Computed values

GaAl2As3 [P3m1] by PET-OMAD-S+D3(BJ) (machine-learned potential) => conventional cell volume 133.1 Å³, number of formula units Z 1
orthorhombic K$_{2}$CuP (potassium copper phosphide) [Cmcm, No. 63] by r2SCAN+rVV10 => conventional cell volume 406.9 Å³, number of formula units Z 4
rhombohedral YHfN$_{2}$ (yttrium hafnium nitride) [R$\bar{3}$m, No. 166] by DFT (PBEsol) => conventional cell volume (hexagonal axes, 12 atoms) 151.5 Å³
tetragonal Ag-Ni-Ga compound AgNi$_{2}$Ga [P4/mmm, No. 123] by DFT (PBEsol) => conventional cell volume (4 atoms) 50.53 Å³, volume per atom 12.63 Å³
monoclinic Ir-Ni compound IrNi$_{3}$ [C2/m, No. 12] by SevenNet-0 (machine-learned potential) => conventional cell volume 94.83 Å³, number of atoms in the cell 8, volume per atom 11.85 Å³
monoclinic GeSiO$_{4}$ [Cc, No. 9] by DFT (r2SCAN) => conventional cell volume (24 atoms) 370.6 Å³, volume per atom 15.44 Å³
tetragonal Ti-Al compound TiAl$_{3}$ [P4/mmm, No. 123] by hybrid DFT (HSE06) => conventional cell volume (4 atoms) 65.28 Å³
monoclinic AuICl$_{4}$ [C2/m, No. 12] by rev-vdW-DF2 => conventional cell volume 364.8 Å³, number of atoms in the cell 12
C15Bi2O15W3 [P-1] by rVV10 => conventional cell volume 1197 Å³, number of formula units Z 2, volume per atom 17.10 Å³
monoclinic W-Rh-Ir-Pt compound WRh$_{4}$Ir$_{2}$Pt$_{2}$ [C2/m, No. 12] by DFT (r2SCAN) => conventional cell volume (18 atoms) 258.8 Å³, volume per atom 14.38 Å³
tetragonal Sr$_{4}$Ti$_{4}$N$_{7}$ (strontium titanium nitride) [P$\bar{4}$2m, No. 111] by DFT (r2SCAN) => conventional cell volume 233.4 Å³, number of formula units Z 1
monoclinic Hg$_{3}$AsCl$_{3}$ [Pm, No. 6] by hybrid DFT (HSE06) => conventional cell volume (Z = 1) 220.7 Å³
triclinic Tc$_{2}$Br$_{8}$F [P$\bar{1}$, No. 2] by r2SCAN+rVV10 => conventional cell volume (Z = 1) 311.2 Å³, volume per atom 28.29 Å³
tetragonal LaPd$_{2}$SbP [P4/nmm, No. 129] by hybrid DFT (HSE06) => conventional cell volume 202.5 Å³, number of formula units Z 2, volume per atom 20.25 Å³
orthorhombic B$_{3}$AlP$_{3}$As [Pmm2, No. 25] by GFN1-xTB (tight binding) => conventional cell volume 114.3 Å³, number of formula units Z 1
orthorhombic GeZr$_{3}$O$_{8}$ [C222, No. 21] by DFT (PBEsol) => conventional cell volume 322.2 Å³, number of atoms in the cell 24, volume per atom 13.43 Å³
trigonal MnSiF$_{6}$ [P312, No. 149] by r2SCAN+U => conventional cell volume 90.40 Å³, number of atoms in the cell 8
monoclinic H$_{2}$CdGeO$_{4}$ [Pm, No. 6] by DFT (LDA) => conventional cell volume 68.96 Å³, number of formula units Z 1
layered perovskite Sr2RuO4 [I4/mmm] by revPBE+D3 => conventional cell volume (Z = 2) 190.5 Å³
m-ZrO$_{2}$ by rigid-ion Morse (force field) => conventional cell volume 141.6 Å³, number of formula units Z 4
hexagonal Ca$_{2}$CuZn$_{2}$P$_{3}$ (calcium copper zinc phosphide) [P6$_{3}$/mmc, No. 194] by r2SCAN+rVV10 => conventional cell volume 296.3 Å³, number of formula units Z 2, volume per atom 18.52 Å³
tetragonal MgMnTe$_{2}$ (magnesium manganese telluride) [P$\bar{4}$m2, No. 115] by r2SCAN+rVV10 => conventional cell volume (Z = 1) 128.6 Å³
hexagonal Ni-Pt compound Ni$_{3}$Pt [P6$_{3}$/mmc, No. 194] by DFT (r2SCAN) => conventional cell volume (Z = 2) 95.65 Å³
triclinic FeSi$_{4}$As$_{2}$P$_{2}$ [P1, No. 1] by DFT (r2SCAN) => conventional cell volume (Z = 1) 151.6 Å³, volume per atom 16.85 Å³